Ag5Ir3Te6 (space group Cmcm) | r2SCAN | unit cell volume (Z = 4): 1245 Å³
Ca6MgCu2 (space group Immm) | r2SCAN | unit cell volume (Z = 4): 1123 Å³
Hf3Co (space group Pm-3n) | BEEF-vdW | unit cell volume: 151.2 Å³ | number of formula units Z: 2
Rb2ZnGeTe4 (space group C2/c, no. 15) | HSE06 | unit cell volume (Z = 8): 2461 Å³
BeCdGe2Bi4 (space group I-4, no. 82) | PBEsol | unit cell volume (Z = 2): 493.2 Å³
WCr2PtP (space group P4/mmm, no. 123) | HSE06 (remark: doubtful) | unit cell volume (Z = 1): 84.24 Å³ | volume per atom: 16.85 Å³
VSbO4 (space group P21/c) | r2SCAN | unit cell volume: 132.2 Å³ | number of atoms in the cell: 12 | volume per atom: 11.02 Å³
ZrSe2 (space group P-3m1) | GFN1-xTB (tight binding) (remark: doubtful: it relaxed to a cell whose proportions differ from the given one's by over 8%) | unit cell volume: 73.38 Å³ | number of formula units Z: 1
VO2(R) | PBE | unit cell volume: 59.83 Å³ | number of atoms in the cell: 6
MgPo6Te2 (space group P4/nmm, no. 129) | r2SCAN | unit cell volume (18 atoms): 671.4 Å³ | volume per atom: 37.30 Å³
K3Cr2P3S12 (space group P21/c, no. 14) | r²SCAN0 (remark: it relaxed far from the starting structure) | unit cell volume (80 atoms): 2183 Å³
ScAuSi (space group P-6m2, no. 187) | r2SCAN | unit cell volume: 106.0 Å³ | number of formula units Z: 2
BaMgSn2Te4 (space group P2/m, no. 10) | r²SCAN+SOC | unit cell volume: 273.9 Å³ | number of formula units Z: 1
NaNiAlO4 (space group P2/m, no. 10) | r²SCAN+rVV10 | unit cell volume: 132.6 Å³ | number of atoms in the cell: 14
cuprostibite (Cu2Sb) | PBE | unit cell volume (6 atoms): 100.1 Å³
α-CsSb (space group P212121, no. 19) | LDA | unit cell volume (16 atoms): 702.4 Å³
delta′-NbN | r2SCAN | unit cell volume: 42.62 Å³ | number of atoms in the cell: 4
Mo6AlPt (space group Pm-3, no. 200) | LDA | unit cell volume: 119.3 Å³ | number of formula units Z: 1
YGaAl2N4 (space group C2/m, no. 12) | r2SCAN | unit cell volume (Z = 2): 163.5 Å³
KRbSe2O8F2 (space group P1, no. 1) | PBEsol | unit cell volume: 236.4 Å³ | number of formula units Z: 1
Cs2CuIrI6 (space group Fm-3m, no. 225) | MACE-MPA-0 (machine-learned potential) | unit cell volume: 1480 Å³ | number of formula units Z: 4
Sc3Fe2Cu (space group P4/mmm, no. 123) | MACE-MPA-0 (machine-learned potential) | unit cell volume (Z = 1): 96.42 Å³
Ge3Sn2S5Se5 (space group P3m1, no. 156) | r²SCAN+D3(BJ) | unit cell volume: 339.2 Å³ | number of formula units Z: 1
NaMn2As2 (space group I4/mmm, no. 139) | r2SCAN | unit cell volume (Z = 2): 199.0 Å³ | volume per atom: 19.90 Å³